According to DFT (r2SCAN), Mg3Rh2Sr4 (space group #12) has a ρλ figure of merit along the worst transport axis of 35.5 ×10⁻¹⁶ Ω m².

According to DFT (r2SCAN), the (001) surface plane of Al2LaPd2 (space group #129) has a surface energy σ of 1.31 J/m^2.

According to DFT (r2SCAN), CsAg2HfF8 (space group C2/m) has a net magnetization of 0.052 T.

According to DFT (r2SCAN), Cu2S2TeZr (space group #12) has a bulk/shear modulus ratio of 2.17, a speed of longitudinal sound waves of 3.73 km/s, a speed of sound (transverse waves) of 1.99 km/s, an average speed of sound of 2.23 km/s, a Debye temp. of 234 K and a minimum lattice thermal conductivity κ_min of 0.54 W/m-K.

According to r2SCAN + spin-orbit coupling, conduction electrons in LaO6RhTe (space group #163) has a Seebeck coefficient at 900 K and a carrier concentration of 1e+18 cm⁻³ of -820 uV/K, a Seebeck coefficient at 900 K and a carrier concentration of 1e+19 cm⁻³ of -622 uV/K, a Seebeck coefficient at 900 K and a carrier concentration of 1e+20 cm⁻³ of -423 uV/K and a Seebeck coefficient at 900 K and a carrier concentration of 1e+21 cm⁻³ of -223 uV/K.

According to DFT (r2SCAN), IrPtSi2Zn4 (space group #187) has an occupation n_3p per Si atom of 3.4 and a band center ε_3p − EF of occupied Si states of -4.78 eV.

At the DFT (r2SCAN) level, YPt2CuGa (space group I-4m2) shows an occupation n_4d per Y atom of 1.9, a band center ε_4d − EF of occupied Y states of -3.16 eV, an occupation n_5d per Pt atom of 9.1, a band center ε_5d − EF of occupied Pt states of -3.57 eV, an occupation n_3d per Cu atom of 9.7 and a band center ε_3d − EF of occupied Cu states of -2.76 eV.

At the DFT (r2SCAN) level, Rh2Sc3 (space group #123) shows a normalized volume derivative of the magnetic moment, (V/M)(dM/dV) of 0.24 and an inverse volume compressibility of 105 GPa.

According to r2SCAN+rVV10, α-Mg3Sb2 (0001) covered by β-W (111) (remark: this method failed a lab check: work of separation) has a work of separation W_sep of 2.80 J/m^2.

According to DFT (r2SCAN), AuIn4Pd2 (space group #12) (applied [010]–[001] shear of +1.5%) (remark: doubtful: the k-mesh, or the interpolation on it, may be too coarse) has a lowest optical phonon frequency at Γ (imaginary shown as negative) of 62.42 cm⁻¹.

At the PBEsol+DMFT level, InNi4Pd (space group #187) shows a calculated bandgap of 0.00 eV.

According to r2SCAN with HSE06 band edges, holmium on the magnesium site (HoMg) in Be2MgS3 (space group #9) (remark: further charges may be stable) has a 300 K emission peak width (FWHM) for capture of a VBM hole by the 0 charge state of 0.44 eV.